HSE predicts that Sn3GeO8 in Pmmm has a volume of the unit cell of 136.2 Å³, a number of formula units Z of 1 and a volume per atom of 11.35 Å³.